compound  symmetry  theory  remark  result
amorphous Al72La28 oxide  -  r²SCAN+rVV10  a learned potential made the glass  density 4.288 g/cm³; Young's modulus of elasticity 119.144 GPa; mean number of nearest neighbours around a cation 5.229; bond length (mean) 2.080 angstrom; per-atom formation energy -3.396 eV atom⁻¹
Y₂MgCoC (yttrium magnesium cobalt carbide)  P4/mmm  r2SCAN meta-GGA  -  L* (CIELAB colour) 75; redness (a*) 1; yellowness (b*) -2; CIE 1976 a,b chroma 2